DFT results

We ran r2SCAN + SOC on electrons in rhombohedral AgScSeS [R3m] (remark: The undoped crystal's own electrons and holes change the coefficient by 10 μV/K or more up to 10¹⁸ per cm³ at 900 K, and the second set's often at heavier doping and lower temperature too. Those values hang on the gap, and on giving electrons and holes the same relaxation time. r2SCAN usually makes a gap too narrow. HSE06 gives these bands a gap of 1.82 eV) and found that its (PF/τ)_max (300 K) is 21 ×10¹⁰ W/(m K² s), its (PF/τ)_max (600 K) is 50 ×10¹⁰ W/(m K² s) and its (PF/τ)_max (900 K) is 78 ×10¹⁰ W/(m K² s).